First-principles data

1. YPt5Ge2 (space group Immm): DFT-r2SCAN real part of the dielectric function at 633 nm 0.92, ε″(633 nm) 24
2. Mg2Pd5Zn (space group Pbam, orthorhombic): DFT-r2SCAN real part of the dielectric function at 633 nm -9.1, ε″(633 nm) 18
3. Mn2PtTi3 (space group P4/mmm, tetragonal): DFT-r2SCAN real part of the dielectric function at 633 nm 10, ε″(633 nm) 32
4. IrTiVW (space group F-43m, cubic): DFT-r2SCAN real part of the dielectric function at 633 nm -4.9, ε″(633 nm) 31